Computed values

| compound | symmetry | method | remark | result |
|---|---|---|---|---|
| YRu2P2 | I4/mmm | GGA-PBEsol | - | unit cell volume 152.5 Å³; number of atoms in the cell 10 |
| MgCdZnO3 | P21/m | HSE06 hybrid DFT | - | unit cell volume (12 atoms) 129.6 Å³ |
| NaSrCdBi | F-43m | r2SCAN meta-GGA | - | unit cell volume (16 atoms) 497.2 Å³ |
| ZnMnAl4Se8 | P-4 | r2SCAN meta-GGA | - | unit cell volume (14 atoms) 345.2 Å³ |
| ZrTa8S | P4/nmm | GGA-PBE | - | unit cell volume (20 atoms) 370.2 Å³; volume per atom 18.51 Å³ |
| Ru2MoNiAl4 | P4mm | HSE06 hybrid DFT | - | unit cell volume (8 atoms) 106.3 Å³; volume per atom 13.29 Å³ |
| CuZn3 | Pmm2 | r2SCAN meta-GGA | - | unit cell volume 52.64 Å³; number of atoms in the cell 4 |
| Hf2Rh2In | P4/mbm | r2SCAN meta-GGA | - | unit cell volume (10 atoms) 183.4 Å³; volume per atom 18.34 Å³ |
| LiBiO2 | I41/amd | GGA-PBEsol | - | unit cell volume (16 atoms) 212.2 Å³; volume per atom 13.27 Å³ |
| Po2Te3 | C2/m | r2SCAN+rVV10 | - | unit cell volume 680.0 Å³; number of atoms in the cell 20 |
| ordered KI0.8Cl0.2 | Immm | r2SCAN+rVV10 | - | unit cell volume 808.0 Å³; number of atoms in the cell 20 |
| Hf2V2Si3Ge | Pm | r2SCAN meta-GGA | - | unit cell volume 123.0 Å³; number of formula units Z 1; volume per atom 15.38 Å³ |
| CsKCuBrCl6 | P4/nmm | r2SCAN meta-GGA | - | unit cell volume 591.0 Å³; number of formula units Z 2 |
| VWCo2Sb2 | P-4m2 | GGA-PBEsol | - | unit cell volume (6 atoms) 98.65 Å³ |
| Y3AlO6 | R-3 | MACE-MPA-0 (machine-learned potential) | - | unit cell volume (hexagonal axes, 60 atoms) 799.9 Å³ |
| BaLaIn2 | Cmmm | GGA-PBE | - | unit cell volume (Z = 4) 552.8 Å³; volume per atom 34.55 Å³ |
| VMnAl2 | F-43m | r2SCAN meta-GGA | - | unit cell volume 222.2 Å³; number of atoms in the cell 16 |
| Ru2Ge3 | P-4c2 | GGA-PBE | - | unit cell volume 317.6 Å³; number of atoms in the cell 20 |
| Y4Ga2O | I4/mmm | MACE-MPA-0 (machine-learned potential) | - | unit cell volume 324.1 Å³; number of atoms in the cell 14; volume per atom 23.15 Å³ |
| Hf4ZnIn3 | I4/mmm | PET-OMat-S (machine-learned potential) | - | unit cell volume (Z = 2) 332.7 Å³; volume per atom 20.79 Å³ |
| SnTe | P63mc | HSEsol | - | unit cell volume (12 atoms) 381.0 Å³ |
| Sc2Co2MnFeGe4 | C222 | r2SCAN meta-GGA | not the ground state | unit cell volume 308.9 Å³; number of atoms in the cell 20 |
| Ta2AsP | Imm2 | PET-OMAD-S (machine-learned potential) | - | unit cell volume 130.1 Å³; number of formula units Z 2 |
| NbTi5O12 | C2/m | PET-MAD-S 1.6 (machine-learned potential) | - | unit cell volume (36 atoms) 383.2 Å³ |